Computed values

CaSr2O3 (P-3m1, trigonal), 600 K by r²SCAN -> intragranular κ_lat along the a axis (grain size 100 nm) 2.9 W/(m·K), κL along b in a single 100 nm grain 2.9 W/(m·K), intragranular κ_lat along the c axis (grain size 100 nm) 2.5 W/(m·K)
SnRhCuSe4 (Imma, orthorhombic), 600 K by r²SCAN -> intragranular κ_lat along the a axis (grain size 100 nm) 1.5 W/(m·K), κL along b in a single 100 nm grain 1.7 W/(m·K), intragranular κ_lat along the c axis (grain size 100 nm) 1.4 W/(m·K)
Hf2MnTl2Se6 (C2/m, monoclinic), 300 K by r2SCAN+rVV10 -> intragranular κ_lat along the a axis (grain size 100 nm) 0.75 W/(m·K), κL along b in a single 100 nm grain 0.62 W/(m·K), intragranular κ_lat along the c axis (grain size 100 nm) 0.51 W/(m·K)
CuCr3O8 (C2/m), at 600 K by r2SCAN+U -> intragranular κ_lat along the a axis (grain size 100 nm) 1.9 W/(m·K), κL along b in a single 100 nm grain 2.4 W/(m·K), intragranular κ_lat along the c axis (grain size 100 nm) 1.2 W/(m·K)
NaBa3TaS6 (R-3c), at 600 K by r2SCAN+rVV10 -> intragranular κ_lat along the a axis (grain size 100 nm) 0.81 W/(m·K), κL along b in a single 100 nm grain 0.81 W/(m·K), intragranular κ_lat along the c axis (grain size 100 nm) 0.78 W/(m·K)
SrPS4 (P-1, triclinic), 300 K by r2SCAN+rVV10 -> intragranular κ_lat along the a axis (grain size 100 nm) 0.69 W/(m·K), κL along b in a single 100 nm grain 0.71 W/(m·K), intragranular κ_lat along the c axis (grain size 100 nm) 0.97 W/(m·K)
RuCuCa2O6 (P21/c, monoclinic), 300 K by r²SCAN -> intragranular κ_lat along the a axis (grain size 100 nm) 3.4 W/(m·K), κL along b in a single 100 nm grain 3.4 W/(m·K), intragranular κ_lat along the c axis (grain size 100 nm) 3.7 W/(m·K)
Ac2CN2S2 (C2/m, monoclinic), 600 K by r²SCAN -> intragranular κ_lat along the a axis (grain size 100 nm) 2.6 W/(m·K), κL along b in a single 100 nm grain 2.2 W/(m·K), intragranular κ_lat along the c axis (grain size 100 nm) 2.2 W/(m·K)